At the r2SCAN+rVV10 level, SnGeS$_{3}$ (space group P2$_{1}$/c) shows a unit cell volume of 490.0 Å³, a number of formula units Z of 4 and a volume per atom of 24.50 Å³.